According to DFT (r2SCAN), LiEu2(CN2)I3 in Fd-3m, #227 (temperature: 300 K) has a phonon thermal conductivity of 0.71 W/m·K, a lattice thermal conductivity κl in the absence of isotopic disorder of 0.71 W/m·K, a κph with boundary scattering for 100 nm grains of 0.63 W/m·K, a lattice thermal diffusivity (D_lat) of 0.49 mm²/s, a volumetric specific heat at constant volume of 1.45 MJ/(m³ K) and an anharmonic phonon linewidth as a percentage of phonon frequency (weighted by heat capacity) of 6.4.